Simulation summary

Formula	Symmetry	Case	Method	Remark	Result
diamond-cubic Ge	Fd-3m	S on Ge's site next to S on Ge's site	HSE06	-	Eb (> 0 is attractive) for Fermi level at the valence band maximum 1.52 eV; Eb (> 0 is attractive) for Fermi level in the middle of the gap 2.10 eV; Eb (> 0 is attractive) for Fermi level at the conduction band minimum 1.51 eV; Eb (> 0 is attractive) for neutral pair from neutral constituents 1.51 eV
rhombohedral AsBi3Se6	R3m, rhombohedral	+2% (0001) biaxial strain, out-of-plane dimension fixed	r2SCAN+D3(BJ)	-	nearest-neighbor distance averaged over all atoms 2.853 Å; shortest As–neighbor distance in the first coordination shell 2.713 Å; distance from As to its farthest first-shell neighbor 2.899 Å
Sr2AgGa4Al3	P-4m2	-	r2SCAN	-	unscreened free-electron (Drude) plasma energy 4.65 eV; lowest bare plasma energy over all polarisations 3.30 eV; energy of the lowest-lying plasmon 12.78 eV; solar-weighted absorptance of an optically thick sample 40 %; luminous transmittance T_lum for a 10 nm thin film 19 %; width of the photon-energy range with hyperbolic dispersion 0.00 eV
monoclinic BiCsO2	C2/c, monoclinic	electron carriers	r2SCAN + SOC	-	Seebeck coefficient at 300 K and a carrier concentration of 1e+18 cm⁻³ -574 uV/K; Seebeck coefficient at 300 K and a carrier concentration of 1e+19 cm⁻³ -376 uV/K; Seebeck coefficient at 300 K and a carrier concentration of 1e+20 cm⁻³ -190 uV/K; Seebeck coefficient at 300 K and a carrier concentration of 1e+21 cm⁻³ -60 uV/K
Ti2VS4	C2/m	-	r2SCAN	-	N(EF) 0.31 per eV per atom
gallia	-	tin diffusing interstitially, β-phase, q = +2	CCSD(T) embedded in RPA+	this method missed its lab check	E_mig for diffusion along [0 1 0] 1.12 eV
kyawthuite (BiSbO4)	C2/c	at 600 K	r2SCAN	-	κL ∥ a (within one 100 nm grain) 2.4 W m⁻¹ K⁻¹; b-axis lattice thermal conductivity of a single 100 nm grain 1.6 W m⁻¹ K⁻¹; c-axis lattice thermal conductivity of a single 100 nm grain 2.5 W m⁻¹ K⁻¹
Na3I2Br	Immm	-	r2SCAN+rVV10	-	volume 30.4 Å³/atom
rhombohedral Al15La2Mg2	R-3m, rhombohedral	-	r2SCAN	-	volume 18.9 Å³/atom
amorphous Si31Te51S18	-	-	r2SCAN with HSE06's shift	a learned potential made the glass	n at 1550 nm 2.672
P-3m1 Ta2C(01-11) on Amm2 BaTiO3(010)	-	-	r2SCAN+rVV10	this method failed a lab check: work of separation	work per unit area to separate the interface into two free surfaces 2.27 J/m²
tetragonal Al2Zr3	P42/mnm, tetragonal	(0 0 1) surface, terminated by Al over Zr	r2SCAN	-	work function φ 3.70 eV
tetragonal Cu2Hf2Mg	P4/mbm, tetragonal	-	r2SCAN	-	ρλ along the worst axis 25.3 ×10⁻¹⁶ Ω m²
NbAs (001) (I41md)/Ca2ZnN2 (001) (I4/mmm)	-	-	r2SCAN+rVV10	-	shortest distance across the interface 2.01 Å
tetragonal Ag5Te4	I4/m, tetragonal	-	r2SCAN	-	E_form -0.01 eV/atom
rhombohedral PdS8Ti4	R-3m, rhombohedral	-	r2SCAN	-	unscreened free-electron (Drude) plasma energy 1.78 eV; lowest bare plasma energy over all polarisations 1.42 eV; energy of the lowest-lying plasmon 7.45 eV; solar-weighted absorptance of an optically thick sample 61 %; luminous transmittance T_lum for a 10 nm thin film 36 %; width of the photon-energy range with hyperbolic dispersion 0.00 eV
perovskite KMgF3	Pm-3m	holes	r2SCAN + SOC	-	Seebeck coefficient at 300 K and a carrier concentration of 1e+18 cm⁻³ 806 uV/K; Seebeck coefficient at 300 K and a carrier concentration of 1e+19 cm⁻³ 608 uV/K; Seebeck coefficient at 300 K and a carrier concentration of 1e+20 cm⁻³ 410 uV/K; Seebeck coefficient at 300 K and a carrier concentration of 1e+21 cm⁻³ 214 uV/K
tetragonal AgCu2Mg3	P4/mmm, tetragonal	-	r2SCAN+SOC	-	density of electronic states g(E) within roughly 0.2 eV on either side of the Fermi level 0.293 states/eV per atom
rhombohedral Cd4Se5Zn	R3m, rhombohedral	-	strained cells' levels (r2SCAN, without spin-orbit coupling)	-	deformation potential Ξ of the conduction band 4.3 eV
W2Ta3	C2/m	-	OFR2	-	volume 16.8 Å³/atom
orthorhombic Ba4O10Ru3	Cmce, orthorhombic	(0 2 1) surface, terminated by Ba over BaO, from the bulk band edges	r2SCAN	-	surface EA 2.16 eV
triclinic C18H4F10N2O	P1, triclinic	-	r2SCAN+rVV10	-	m*_DOS (electrons) 5.1 m0; effective density of states at the conduction band edge at 300 K 2.9e+20 per cm³; ΔE to next CB 1.20 eV; effective mass (holes) 18 m0; density of states effective mass of holes 15 m0; valence-band effective DOS at 300 K 1.4e+21 per cm³
Ca3Bi2	P-3m1	-	r2SCAN and r2SCAN+rVV10	-	highest LO frequency of the IR-active modes 196 1/cm
tetragonal Au2LaMgZn	I-4m2, tetragonal	-	r2SCAN	-	optical dielectric constant (real part, 633 nm) -8.4; absorptive part ε2 of the complex permittivity for 633 nm light 13
wurtzite gallium mononitride	-	F_i center	HSE06	F_i can rearrange into a lower defect	metastable transition level ε(0/+1) measured from the VBM 0.78 eV; metastable transition level ε(0/+1) measured down from the CBM 2.42 eV; metastable transition level ε(-1/0) measured from the VBM 0.67 eV; metastable transition level ε(-1/0) measured down from the CBM 2.52 eV
tetragonal Ge4IrPt3Sr2	P-4m2, tetragonal	-	r2SCAN	-	spectral reflectance R(λ) at 450 nm 45 %; spectral reflectance R(λ) at 550 nm 60 %; spectral reflectance R(λ) at 633 nm 61 %; spectral reflectance R(λ) at 650 nm 61 %
AlTe	P-3m1	-	HSE06+D3	-	lowest zone-center optical phonon frequency (negative if imaginary) 49.92 1/cm
Hf7ZrO16	P1	interstitial Hf, in the growth that favours it most	r2SCAN with HSE06 band edges	-	defect formation energy at the valence band maximum (q = +4) -10.04 eV; defect formation energy at the valence band maximum (q = +3) -6.13 eV
tetragonal AuGaMg6	I4/mmm, tetragonal	-	r2SCAN	-	color coordinate L* 93; a* 1; b* value 1; CIELAB chroma C* 1
monoclinic Hf2S6Ti	C2/m, monoclinic	H_i center, under the most favorable growth conditions for the defect	r2SCAN+rVV10 with HSE06 band edges	further charges may be stable	defect formation energy at the valence band maximum (q = +1) -0.12 eV; defect formation energy at the valence band maximum (q = 0) 1.04 eV; defect formation energy at the valence band maximum (q = -1) 2.95 eV
Cs2IrCl5F	I4mm	-	r2SCAN+rVV10 shifted to the HSE06 gap	-	n∞ 1.91; ion-clamped dielectric constant 3.66; n(589 nm) 1.75; Δn (long-wavelength limit) 0.014; birefringence value (Δn) at λ = 589 nm 0.188; threshold energy for direct absorption of 1 per micrometer 1.55 eV
monoclinic BiCaCuS3	P21/m, monoclinic	-	r2SCAN	-	magnitude of the Bi quadrupole coupling constant 129 MHz; highest Bi NQR frequency 21.2 MHz; Cu-site Vzz 2.07 ×10²¹ V/m²; Cu quadrupolar asymmetry parameter ηQ 0.37; magnitude of the Cu quadrupole coupling constant 11.0 MHz; highest Cu NQR frequency 5.64 MHz